Cd₃GeBr₈ in R3̄m / hybrid DFT (HSE06) / calculated lowest direct bandgap 4.11 eV / calculated Eg (with SOC) 3.13 eV